AgClO₄Pb₄ [P4/n]; r2SCAN+rVV10; percentage lattice strain Δa/a at 1% volume dilatation 0.25; axial strain εc (%) at a volume strain of 1% 0.51
Al₂As₄In₄NSb [Pm], +0.5% [100] uniaxial strain; PET-MAD-S 1.6 (machine-learned potential); minimum optical phonon frequency ω_min at the Γ point (imaginary modes negative) 32.98 cm⁻¹